Q: What does r2SCAN with HSE06 band edges give for Li_Sr in Li₂SrGeS₄ (I4̄2m)?
A: The ZPL energy for electron capture by the 0 charge state is 2.78 eV, the lattice reorganization energy λ (e⁻ capture, initial q = 0) is 0.62 eV, the average phonon energy for electron capture in charge state 0 is 34 meV, the lower bound on the Huang–Rhys factor S for electron capture in charge state 0 is 18.2, the configuration-coordinate crossing-point barrier for electron capture by the 0 charge state is 1.87 eV and the peak emission energy Eem for electron capture at charge 0 (if radiative) is 2.16 eV.

Task: estimate the HSE result for ZrV₃ (Fm3̄m) (keeping the TiV₃ lattice) (remark: without LO-TO splitting).
Answer: highest-frequency Γ mode without LO–TO splitting 282 cm⁻¹